Simulation summary

Calculations on In₂PN (#160) with GGA-PBEsol yield a min. optical phonon freq. at Γ (imag. as negative) of 60.04 cm⁻¹, a linear CTE α_avg (300 K) of 5.273 ×10⁻⁶ K⁻¹, a CTE perpendicular to c at room temperature of 5.935 ×10⁻⁶ K⁻¹, a linear expansion coefficient α∥c at room temperature of 3.948 ×10⁻⁶ K⁻¹, a mean Gruneisen parameter ⟨γ⟩ (300 K) of 0.760 and an isobaric heat capacity at room temperature of 87.16 J/(mol K). With PET-OMAD-S (machine-learned potential), we obtain for 2H-silver indium oxide (AgInO2) a min. optical phonon freq. at Γ (imag. as negative) of 26.08 cm⁻¹, a linear CTE α_avg (300 K) of 7.117 ×10⁻⁶ K⁻¹, a CTE perpendicular to c at room temperature of 10.34 ×10⁻⁶ K⁻¹, a linear expansion coefficient α∥c at room temperature of 0.679 ×10⁻⁶ K⁻¹, a mean Gruneisen parameter ⟨γ⟩ (300 K) of 1.051 and an isobaric heat capacity at room temperature of 83.24 J/(mol K).